compound & space group & case & theory & remark & result & experiment \\
\hline
NbCo₂ & P4/mmm & double counting: fixed, bands: r2scan, kelvin: 600 & r2SCAN+DMFT at 600 K with a fixed double counting, paramagnetic & - & paramagnetic DMFT band gap 0.0 eV; maximum persistent local moment μ_loc (one Cartesian component, paramagnetic DMFT) 1.08 μB; max. local √⟨m_z²⟩ (DMFT) 1.73 μB & NbCo2 (MgCu2 type, Fd-3m): band gap 0 eV (a metal, no gap) \\
PdCu2In2 & R-3m & - & PET-OMat-S (machine-learned potential) & - & formation energy per atom -0.13 eV atom⁻¹ & - \\
barium tetragermanate (BaGe₄O₉) & P321 & germanium-site vacancy, Wyckoff position 6g (0.15, 0.66, 0.59), chemical potential limit giving the lowest defect formation energy & r2SCAN with HSE06 band edges & The perfect crystal gains by a distortion that a defect or a carrier set off in another calculation, so it is probably unstable at 0 K, and these numbers are for the undistorted form & formation energy with the Fermi level at midgap 5.39 eV & - \\
Sr5CaAl2O8F2 & Fmm2 & S on F's site & r2SCAN with HSE06 band edges & further charges may be stable & (-/+) CTL above the VBM 1.28 eV; (-/+) CTL below the CBM 4.72 eV & - \\
Tl₂VIBr₅ & Imm2 & - & r2SCAN+U+rVV10 & - & Néel point 2.7 K; magnetic transition temperature (MFA) 3.8 K; θCW -5.4 K; magnon bandwidth 2.4 meV; speed of the fastest magnons 1.9 km s⁻¹; slowest spin-wave velocity vsw 0.90 km s⁻¹ & - \\
beta-cuprous iodide & P3̄m1 & electrons & r2SCAN+SOC & - & peak τ-scaled power factor σS²/τ at 300 K under the constraint abs(S) ≥ 100 μV K⁻¹ 2.1 ×10¹⁰ W/(m K² s); peak τ-scaled power factor σS²/τ at 600 K under the constraint abs(S) ≥ 100 μV K⁻¹ 5.9 ×10¹⁰ W/(m K² s) & - \\
thorium diphosphate (ThP₂O₇) & Pa3̄ & - & r²SCAN & - & Pugh's ratio B/G 3.78; longitudinal sound velocity vL 6.43 km s⁻¹; transverse sound velocity 2.85 km s⁻¹; average sound velocity 3.21 km s⁻¹; Debye characteristic temperature 364 K; κL,min 0.98 W m⁻¹ K⁻¹ & - \\
Mg₄CrS₅ & Cc & temperature: 300 & HSE & - & Γ_4ph/Γ_total of heat-carrying modes (300 K, BTE, HSE06) 11.2 %; thermal-conductivity-weighted median phonon mean free path at 300 K from HSE06 BTE calculations 57.6 nm & - \\